First-principles data

formula, symmetry, system, method, result
monoclinic Ca₂N₃PSnTi, "Pm, no. 6", +1.2% biaxial strain in the (001) plane, HSE, longest Ca–neighbour distance in the first coordination sphere 2.820 angstrom; strain component in the direction normal to (001) -1.012 %
monoclinic Ca₂MgN₂, "C2/m, no. 12", +1% biaxial strain in the (001) plane, HSE, longest Ca–neighbour distance in the first coordination sphere 3.046 angstrom; strain component in the direction normal to (001) -0.548 %
monoclinic Ca₂MoO₅, "C2, no. 5", at 9 GPa, HSE, longest Ca–neighbour distance in the first coordination sphere 2.521 angstrom; volume change -9.314 %